rev-vdW-DF2 run on trigonal Pt₅S₂Se₄Te₄ [P3m1, trigonal] finished: unit cell volume = 324.5 Å³, number of formula units Z = 1
r2SCAN run on ZrV3Ru4 [Im-3m] finished: cell volume V (16 atoms) = 231.2 Å³, volume per atom = 14.45 Å³
PBE run on tetragonal Zn₂HfSr [P4/mmm, tetragonal] finished: volume of the conventional unit cell (4 atoms) = 90.14 Å³, volume per atom = 22.54 Å³
r2SCAN run on cubic CrCs₂Br₆ [Fm3̄m, cubic] finished: unit cell volume = 1234 Å³, number of formula units Z = 4, volume per atom = 34.26 Å³
SOGGA11 run on SrCa [R-3m] finished: unit-cell volume (hexagonal axes) = 349.2 Å³, number of formula units Z = 3
PET-MAD-S 1.6 (machine-learned potential) run on SnPb2Mg2Se2Te3 [Imm2] finished: conventional cell volume = 581.0 Å³, number of formula units Z = 2
r2SCAN run on BaAu2SiSe4 [I222] finished: unit cell volume = 445.6 Å³, number of atoms in the cell = 16
r2SCAN run on BaCa3O4 [Pm-3m] finished: unit cell volume (8 atoms) = 128.6 Å³, volume per atom = 16.08 Å³
PBEsol run on tetragonal Ag₃Sb [I4/mmm, tetragonal] finished: cell volume V = 466.3 Å³, number of atoms in the cell = 24, volume per atom = 19.43 Å³
PBEsol run on rhombohedral ZnCdSi₂O₆ [R3, rhombohedral] finished: volume of the unit cell (hexagonal axes) = 293.1 Å³, number of formula units Z = 3
MS-B86bl run on tetragonal ZnBa₃P₂O [P4/mmm, tetragonal] finished: conventional cell volume = 224.5 Å³, number of formula units Z = 1
PBEsol run on orthorhombic FeMnMo₂V₄ [Pmm2, orthorhombic] finished: volume of the conventional unit cell = 101.9 Å³, number of formula units Z = 1, volume per atom = 12.73 Å³
r2SCAN+rVV10 run on rhombohedral gallium monosulfide [R3̄m, rhombohedral] finished: volume of the conventional unit cell (hexagonal axes, 12 atoms) = 258.8 Å³
PET-OMat-S (machine-learned potential) run on Mg2FeH6 [Fm-3m] finished: cell volume (36 atoms) = 262.3 Å³
vdW-DF3-opt1 run on BeZnS2 [Pmc21] finished: unit cell volume = 132.7 Å³, number of atoms in the cell = 8
r2SCAN run on cubic AlFe₄Zr [F4̄3m, cubic] finished: volume of the conventional unit cell (Z = 4) = 326.4 Å³, volume per atom = 13.60 Å³